crystal & space group & functional & Re ε_r at 633 nm wavelength & Im(ε) at 633 nm \\
\hline
Ge1 Pd1 Ti1 & No. 189 & DFT (r2SCAN) & 3.1 & 18 \\
Cu2 In4 Sr3 & No. 12 & DFT (r2SCAN) & -10 & 16 \\